First-principles data

Cs4BiFeO6 (Pmmn) by r²SCAN+U -> volume of the unit cell (24 atoms) 509.5 Å³
InAlPSb (R3m, No. 160) by DFT-PBEsol -> volume of the unit cell (hexagonal axes) 324.4 Å³, number of atoms in the cell 12
Nb2SiO5 (C2/m) by DFT-r2SCAN -> volume of the unit cell 367.0 Å³, number of atoms in the cell 32
Sr2Cu (Pnma) by r²SCAN+rVV10 -> volume of the unit cell 454.1 Å³, number of atoms in the cell 12
FeNi₅ (P3̄m1, No. 164) by DFT-PBE -> volume of the unit cell 66.09 Å³, number of formula units Z 1, volume per atom 11.02 Å³
face-centered cubic Ag by DFT-r2SCAN -> volume of the unit cell 69.11 Å³, number of atoms in the cell 4, volume per atom 17.28 Å³
K2CrO4 (Pnma) by LAK -> volume of the unit cell 455.8 Å³, number of atoms in the cell 28
GeBi₂SeTe₃ (R3m, No. 160) by rVV10 -> volume of the unit cell (hexagonal axes) 685.7 Å³, number of atoms in the cell 21, volume per atom 32.65 Å³
NiMo3Te4 (P1) by r²SCAN+rVV10 -> volume of the unit cell (16 atoms) 364.6 Å³
K₄HgP₂ (R3̄m, No. 166) by PET-OMat-S (machine-learned potential) -> volume of the unit cell (hexagonal axes, 21 atoms) 768.0 Å³, volume per atom 36.57 Å³
La₂PdCu (P4/mmm, No. 123) by DFT-PBEsol -> volume of the unit cell (Z = 1) 93.37 Å³
HgSnBi₂ (R3̄m, No. 166) by rev-vdW-DF2 -> volume of the unit cell (hexagonal axes, 12 atoms) 382.0 Å³, volume per atom 31.83 Å³
BaLa2Nb2O9 (I4/mmm) by rev-vdW-DF2 -> volume of the unit cell 396.2 Å³, number of formula units Z 2
Li2Ba2ThSe5 (C2/m) by r²SCAN+rVV10 -> volume of the unit cell (Z = 2) 554.2 Å³
RbNbO₃ (R3m, No. 160) by DFT-HSE06 -> volume of the unit cell (hexagonal axes) 205.6 Å³, number of atoms in the cell 15
Nb3Se8Cl4 (P-1) by r²SCAN+rVV10 -> volume of the unit cell (Z = 2) 739.8 Å³
Zn₂SnSiAs₄ (I4̄2m, No. 121) by DFT-r2SCAN -> volume of the unit cell 371.7 Å³, number of formula units Z 2
LuPd2Si2 (I4/mmm) by MACE-MPA-0 (machine-learned potential) -> volume of the unit cell 166.8 Å³, number of atoms in the cell 10, volume per atom 16.68 Å³
Hg₃SSeTe (P3m1, No. 156) by DFT-PBEsol -> volume of the unit cell (6 atoms) 176.6 Å³
Ru₂Al₇ (P3̄1m, No. 162) by MS-B86bl -> volume of the unit cell 134.8 Å³, number of formula units Z 1
Hg₃SeTe₂ (C222, No. 21) by PET-OMat-S (machine-learned potential) -> volume of the unit cell 836.3 Å³, number of atoms in the cell 24
RhAuSn2 (P-3m1) by DFT-r2SCAN -> volume of the unit cell 82.59 Å³, number of formula units Z 1
RbSbSiS₄ (P2₁, No. 4) by DFT-PBE -> volume of the unit cell (Z = 2) 406.1 Å³
Cu₄Al₃GaO₈ (C2/m, No. 12) by SevenNet-l3i5 (machine-learned potential) -> volume of the unit cell 335.6 Å³, number of formula units Z 2, volume per atom 10.49 Å³
NaCaSbCl6 (P312) by DFT-r2SCAN -> volume of the unit cell (Z = 1) 250.5 Å³
B₄AsN₃ (P4̄3m, No. 215) by rev-vdW-DF2 -> volume of the unit cell 62.41 Å³, number of atoms in the cell 8
YInSc₂Al₂N₆ (Cm, No. 8) by MACE-MPA-0 (machine-learned potential) -> volume of the unit cell (24 atoms) 271.9 Å³
Na₂DyCl₅ (P2₁/c, No. 14) by r²SCAN+rVV10 -> volume of the unit cell 847.4 Å³, number of formula units Z 4
V₅Cr (P4/mmm, No. 123) by DFT-PBEsol -> volume of the unit cell (6 atoms) 75.57 Å³, volume per atom 12.59 Å³
MgV2O5 (Cmcm) by DFT-PBEsol -> volume of the unit cell (Z = 4) 402.2 Å³
Ti₃MoAs₂ (P2₁/m, No. 11) by DFT-r2SCAN -> volume of the unit cell (Z = 2) 189.2 Å³, volume per atom 15.77 Å³
NaPr₂RuO₆ (P2₁/c, No. 14) by DFT-r2SCAN -> volume of the unit cell 261.8 Å³, number of atoms in the cell 20